Calculated properties

| Crystal | Symmetry | Case | Functional | Remark | Result |
|---|---|---|---|---|---|
| In4AsSb3 | R3m | on the lattice of In4PSb3 | PET-OMAD-S (machine-learned potential) | - | lowest zone-centre optic mode frequency (negative when imaginary) 29.20 cm-1 |
| FeRh2In | P4/mmm | at 12 GPa | SevenNet-l3i5 (machine-learned potential) | - | lowest zone-centre optic mode frequency (negative when imaginary) 100.8 cm-1 |
| Ti2MoC | C2/m | - | hybrid DFT (HSE06) | - | lowest zone-centre optic mode frequency (negative when imaginary) 136.7 cm-1 |
| Ba₂LaNbO₆ | R3̄, No. 148 | - | DFT-PBEsol | - | lowest zone-centre optic mode frequency (negative when imaginary) 31.19 cm-1; direction-averaged optical dielectric constant 4.939; n∞ (orientational average) 2.222; birefringence n∥ − n⊥ relative to the optic axis -0.029 |
| VW | Fd3̄m, No. 227 | in the TaW lattice | DFT (LDA) | - | lowest zone-centre optic mode frequency (negative when imaginary) 147.6 cm-1 |
| B2 InRh | - | biaxially strained by -2% in the (001) plane | DFT (r2SCAN) | - | lowest zone-centre optic mode frequency (negative when imaginary) 170.7 cm-1 |
| CoRh₇ | Fm3̄m, No. 225 | - | hybrid DFT (HSE06) | not the ground state | lowest zone-centre optic mode frequency (negative when imaginary) 122.5 cm-1 |
| Li3BN2 | P42/mnm | - | DFT (LDA) | - | lowest zone-centre optic mode frequency (negative when imaginary) 96.81 cm-1 |
| In3Ga | Pm-3m | - | BEEF-vdW | - | lowest zone-centre optic mode frequency (negative when imaginary) 50.04 cm-1 |
| Cd3SSeTe | Imm2 | - | Stillinger-Weber (force field) | - | lowest zone-centre optic mode frequency (negative when imaginary) 74.23 cm-1 |
| AgW₄ | I4/m, No. 87 | - | EAM (force field) | - | lowest zone-centre optic mode frequency (negative when imaginary) 121.8 cm-1 |
| Bi₂Ca₂O₂Sr₃ | P4̄m2, No. 115 | - | DFT (r2SCAN) | doubtful | lowest zone-centre optic mode frequency (negative when imaginary) -49.80 cm-1 |
| AlC₂KO₆ | R3̄, No. 148 | - | PET-OMat-S (machine-learned potential) | - | lowest zone-centre optic mode frequency (negative when imaginary) 124.6 cm-1; mean phonon thermal conductivity κph at a temperature of 300 K 4.855 W/(m·K); lattice contribution to the thermal conductivity normal to the c axis at room temperature 6.376 W/(m·K); lattice contribution to the c-axis thermal conductivity at room temperature 1.812 W/(m·K); directionally averaged lattice thermal conductivity at room temperature without isotope scattering 4.876 W/(m·K) |
| Co₂IrLa | R3̄m, No. 166 | in the LaFeCo₂ lattice | DFT (r2SCAN) | - | lowest zone-centre optic mode frequency (negative when imaginary) 48.35 cm-1 |
| Cd₃S₃SnTe | R3m, No. 160 | in the Cd₃ZnS₃Te lattice | PET-OMAD-S (machine-learned potential) | - | lowest zone-centre optic mode frequency (negative when imaginary) 31.80 cm-1 |
| Al₃PdZr₂ | R3̄m, No. 166 | - | DFT (r2SCAN) | - | lowest zone-centre optic mode frequency (negative when imaginary) 121.1 cm-1 |
| Be₂Cd₂SSe₃ | Cm, No. 8 | - | r²SCAN+D3(BJ) | - | lowest zone-centre optic mode frequency (negative when imaginary) 38.50 cm-1; direction-averaged optical dielectric constant 5.982; n∞ (orientational average) 2.446 |
| Cs2Na2Mg4SbAs3 | I4mm | - | DFT-PBEsol | - | lowest zone-centre optic mode frequency (negative when imaginary) 52.11 cm-1 |
| In₃Ti | I4/mmm, No. 139 | - | DFT-PBEsol | - | lowest zone-centre optic mode frequency (negative when imaginary) 82.79 cm-1; phonon-limited basal-plane resistivity at room temperature 15.93 μΩ·cm; ρc (phonon-limited, 300 K) 17.25 μΩ·cm; electron-phonon interaction constant lambda 0.189; electron MFP at room temperature 11.06 nm |
| LaZr3 | Pmm2 | - | DFT-PBEsol | - | lowest zone-centre optic mode frequency (negative when imaginary) 37.44 cm-1 |
| ordered Sn₀.₆Ge₀.₄S₂ | P3̄m1, No. 164 | - | r²SCAN+rVV10 | - | lowest zone-centre optic mode frequency (negative when imaginary) 15.79 cm-1 |
| GeO₈Ti₂Zr | I4̄, No. 82 | - | MACE-MPA-0 (machine-learned potential) | - | lowest zone-centre optic mode frequency (negative when imaginary) 91.22 cm-1 |
| Hg2Cd3S2Te3 | Imm2 | - | PET-MAD-S 1.6 (machine-learned potential) | - | lowest zone-centre optic mode frequency (negative when imaginary) 14.93 cm-1 |
| SiZn₅ | P6̄2m, No. 189 | - | PET-OMat-S (machine-learned potential) | - | lowest zone-centre optic mode frequency (negative when imaginary) 36.65 cm-1 |